1. intermetallic NiSn (Cmcm, No. 63): r²SCAN total magnetic moment per formula unit 0.00 μB
2. C15 HfCo2: GGA-PBE total magnetic moment per formula unit 1.27 μB